DFT results

C$_{12}$H$_{8}$CoN$_{4}$ (space group No. 15)
functional: r2SCAN+rVV10
cell volume (Z = 4): 1026 Å³

Mg$_{4}$Zr$_{5}$ (space group No. 186)
functional: DFT (r2SCAN)
cell volume (54 atoms): 1234 Å³